compound, space group, theory, result
tetragonal LiTaNi2Sb2, I-42d, HSE06 hybrid DFT, theoretical least direct gap 0.81 eV
orthorhombic Th2(CN2)N2, Cmce, HSE06 hybrid DFT, theoretical least direct gap 3.66 eV; theoretical band gap with spin-orbit coupling 3.52 eV